First-principles data

- tetragonal potassium pentachlorooxomolybdate(V) in I4mm: PBEsol unit cell volume (18 atoms) 451.1 Å³
- In3PAs2 in C222: PBEsol unit cell volume (24 atoms) 650.8 Å³
- hexagonal Al3LaPd2 in P6/mmm: r2SCAN volume of the conventional unit cell 111.5 Å³, number of atoms in the cell 6, volume per atom 18.58 Å³
- Rb2TiBr2Cl4 in I4/mmm: HSE06 volume of the unit cell (18 atoms) 553.8 Å³